## Ag2GeS3 (Cmc21, #36)
r2SCAN results
volume of the conventional unit cell: 537.4 Å³
number of atoms in the cell: 24
volume per atom: 22.39 Å³

## Cd2Hg2ZnSe5 (R3m, #160)
r2SCAN results
volume of the conventional unit cell (hexagonal axes, 30 atoms): 835.7 Å³
volume per atom: 27.86 Å³